crystal, symmetry, method, result
C18H16O6, P-1, r2SCAN+rVV10, average Bader volume per C atom 8.8 Å³; average Bader volume per H atom 6.1 Å³; average Bader volume per O atom 14.5 Å³
Cu1 Hf4 Ir3, Pm, r2SCAN meta-GGA, cell volume per atom 17.7 Å^3/atom
Hf2 Zn1 Zr1, P4mm, r2SCAN meta-GGA, shear modulus 51.6 GPa; Young modulus 134 GPa; Poisson's ratio ν 0.30; crystallographic density D_x 10.4 g/cm³; bulk modulus B 109 GPa; universal anisotropy factor A_U 1.7
Cl4 Rb2 Se1, I4/mmm, r2SCAN+rVV10 shifted to the HSE06 gap, real part of the refractive index at 589 nm with the electric field perpendicular to c 2.03; refractive index n_c at 589 nm 1.59